{"formula": "AgCuSb", "sg": "#216", "xc": "DFT (r2SCAN)", "volume of the conventional unit cell (Z = 4) [Å³]": 233.5}
{"formula": "YFeTe3", "sg": "Pm-3m", "xc": "PET-OMat-S (machine-learned potential)", "volume of the conventional unit cell (Z = 1) [Å³]": 137.4}